Simulation summary

At the r2SCAN meta-GGA level, the (001) surface of Ta3Re (space group P4/mmm) shows a surface energy σ of 3.43 J m-2.